At the mBJ level, CaHF (calcium hydride fluoride) [#216] shows a median optical transition energy E_med of 11.72 eV.
According to B3PW91, CaZnCdSO6 [R3] has a median optical transition energy E_med of 12.10 eV.